{"formula": "NiZn₇", "sg": "No. 225", "xc": "DFT-r2SCAN", "unit cell volume [Å³]": 424.3, "number of formula units Z": 4, "volume per atom [Å³]": 13.26}
{"formula": "W₂Mo₅", "sg": "No. 12", "xc": "EAM (force field)", "volume of the conventional unit cell [Å³]": 220.8, "number of formula units Z": 2}
{"formula": "Er₄Pt₉Al₂₄", "sg": "No. 2", "xc": "DFT-r2SCAN", "volume of the conventional unit cell [Å³]": 621.2, "number of formula units Z": 1, "volume per atom [Å³]": 16.79}
{"formula": "GeSb₂Se₅", "sg": "No. 14", "xc": "r2SCAN+rVV10", "unit cell volume (Z = 8) [Å³]": 1818}
{"formula": "MnRhPdSb", "sg": "No. 216", "xc": "DFT-r2SCAN", "unit cell volume [Å³]": 255.4, "number of atoms in the cell": 16, "volume per atom [Å³]": 15.96}
{"formula": "YHfGe", "sg": "P4/nmm", "xc": "HISS+SOC", "conventional cell volume (Z = 2) [Å³]": 136.8, "volume per atom [Å³]": 22.79}
{"formula": "Re3Te2Se2Br", "sg": "P-1", "xc": "PBE+D3(BJ)", "unit cell volume (16 atoms) [Å³]": 397.3, "volume per atom [Å³]": 24.83}
{"formula": "ordered PbZnS₀.₅Se₁.₅", "sg": "No. 6", "xc": "optPBE-vdW", "cell volume (8 atoms) [Å³]": 204.8}
{"formula": "BaNaNiF₆", "sg": "No. 5", "xc": "DFT-PBEsol", "unit cell volume [Å³]": 280.1, "number of formula units Z": 2}
{"formula": "Pb₂HgB₂O₆", "sg": "No. 166", "xc": "DFT-r2SCAN", "cell volume (hexagonal axes, 33 atoms) [Å³]": 441.9}
{"formula": "Co3Ni4Ir", "sg": "C2/m", "xc": "DFT-r2SCAN", "volume of the unit cell [Å³]": 179.4, "number of formula units Z": 2}
{"formula": "K2Hf3Se6", "sg": "C2/m", "xc": "DFT-PBE", "volume of the conventional unit cell [Å³]": 603.0, "number of formula units Z": 2}